DFT results

## fcc Au(100)/orthorhombic Cu$_3$Sn(001) stack
r2SCAN+rVV10 results
ideal work of separation (W$_{sep}$): 2.20 J/m²
d$_{min}$ (film–substrate): 2.54 angstrom
contact potential difference (CPD): 0.586 eV